Au(111) on a Mo-ended SrMoO3(001) substrate; r2SCAN+rVV10; work of separation: 1.56 J/m²; work of adhesion (at most twice the metal's surface energy): 1.56 J/m²; contact angle: 74 degrees; spacing: 2.67 Å